Computed values

Task: estimate the r2SCAN meta-GGA result for Ta5As4 (#87).
Answer: formation enthalpy -0.60 eV per atom

Task: estimate the r2SCAN+rVV10 result for C12H24CdN10O10 (P-1).
Answer: effective mass of electrons 17.00 m_e

Task: estimate the r2SCAN+U result for Ba2NiPaO6 (#225).
Answer: real part of the dielectric function at 633 nm 2.4 and ε″(633 nm) 0.37

Task: estimate the HSE06 hybrid DFT result for Cr(PO4)F (C2/c).
Answer: calculated direct band gap 1.34 eV

Q: What does r2SCAN meta-GGA give for Pd7GaAs2Te2 (#139)?
A: The EFG tensor eigenvalue Vzz for Ga is -0.65 ×10²¹ V/m², the Ga-site field-gradient asymmetry parameter is 0.00, the Ga quadrupolar coupling constant CQ (absolute value) is 2.69 MHz, the max. NQR freq. (Ga) is 1.35 MHz, the EFG tensor eigenvalue Vzz for As is -9.51 ×10²¹ V/m² and the As-site field-gradient asymmetry parameter is 0.00.

Q: What does r2SCAN shifted to the HSE06 gap give for Ba2TbTaO6 (#225)?
A: The E_onset (direct absorption, α = 10/μm) is 5.44 eV, the α_direct at λ = 589 nm is 0.00 per μm and the limiting efficiency of a 0.5-micrometre-thick solar cell based on the direct absorption spectrum is 0.0 %.

Q: What does r2SCAN meta-GGA give for Ba3CaTiWO9 (#186)?
A: The slope of Eg versus pressure is -5.2 meV/GPa, the calculated ∂Eg/∂(ln V) is 0.56 eV, the calculated derivative of the smallest direct gap with respect to ln V is 0.56 eV and the K is 107 GPa.

Q: What does r2SCAN+rVV10 give for cubic Ge(110)/tetragonal Si3Ge(112) [diamond structure (110)]?
A: The interfacial work of separation is 3.09 J/m^2, the closest approach of atoms across the junction is 2.39 Å and the interfacial dipole step Δ_dip is 0.16 eV.

Task: estimate the r2SCAN shifted to the HSE06 gap result for NaLiTi3O7 (#69).
Answer: E_onset (direct absorption, α = 1/μm) 4.57 eV, calculated absorption onset relative to the band gap 0.27 eV, E_onset (direct absorption, α = 10/μm) 4.80 eV, α_direct at λ = 589 nm 0.00 per μm and limiting efficiency of a 0.5-micrometre-thick solar cell based on the direct absorption spectrum 0.0 %

Q: What does r2SCAN meta-GGA give for LaNiRhGaSb (P4/nmm)?
A: The ρλ figure of merit along the worst transport axis is 26.2 ×10⁻¹⁶ Ω m².

Q: What does r2SCAN meta-GGA give for Ni5AuGa4 (#123)?
A: The formation enthalpy is -0.29 eV per atom.

Task: estimate the HSE06 hybrid DFT result for Mg3ZnTe4 (#215).
Answer: calculated direct band gap 2.82 eV, calculated fundamental gap including spin–orbit effects 2.53 eV and calculated direct band gap with SOC 2.53 eV

Task: estimate the PBEsol with spin–orbit coupling result for Mg2Tl (P-62m).
Answer: ħω_p,a 4.6 eV and ħω_p,c 6.4 eV

Task: estimate the HSE06 hybrid DFT result for Ag2HgSnTe4 (#121).
Answer: calculated direct band gap 0.25 eV

Task: estimate the r2SCAN meta-GGA result for Re substituting for Sr in SrSnO3 (Imma) (1 in 8) (remark: doubtful: the moment doesn't fit the electron count, so bands are partly filled on this k-mesh).
Answer: net spin magnetization integrated over the cell 3.963 μ_B and largest atomic spin magnetic moment 2.233 μ_B

Task: estimate the optPBE-vdW result for C12H16Cl2AuN4O2 (#2) (remark: doubtful: a missing or small moment may come from starting with too little spin, or none).
Answer: density of states within about 0.4 eV of the Fermi energy 0.074 states/eV per atom